Simulation summary

BaSrMgSe3 (space group Pnma) by r2SCAN+rVV10 => mean phonon frequency (Ba) 88 cm-1, mean phonon frequency (Sr) 102 cm-1, mean phonon frequency (Mg) 265 cm-1, mean phonon frequency (Se) 123 cm-1
monoclinic CuPd4Ti (space group #12) by r²SCAN => mean Bader basin volume (Ti) 9.3 Å³, mean Bader basin volume (Pd) 16.4 Å³, mean Bader basin volume (Cu) 11.6 Å³
cubic ZnRhHfMg (space group #216) by r²SCAN => unscreened plasma energy of free electrons 5.01 eV, lowest plasmon 13.66 eV, sunlight absorbed by an opaque piece 43 %, daylight through a 10 nm film 39 %, mean interband ε2 from 800 to 2500 nm 31
KAg2PO4 (space group I-42m) by r2SCAN+D4 => volume 14.2 Å³ per atom
half-Heusler SnPtTi, Pt_i center by r2SCAN, against HSE06's band edges => defect's donor level, below the conduction-band bottom 0.68 eV, defect's deepest level, from the nearer band edge 0.63 eV
monoclinic GaAuTe (space group #14) by r2SCAN+rVV10 and r2SCAN => strongest infrared line 186 cm-1, strongest infrared line's intensity 114 km/mol, total infrared intensity 536 km/mol, highest polar longitudinal frequency 251 cm-1
orthorhombic Ir6Zr5Mg (space group #71) by r²SCAN => resistivity times mean free path along worst axis 23.9 ×10⁻¹⁶ Ω m²
Bi5O7I (space group C2/m) by HSE06 => electronic permittivity 5.56, refractive index 2.36, birefringence 0.149, reflectance below the gap 0.163, electronic polarisability 35.0 Å³ per formula unit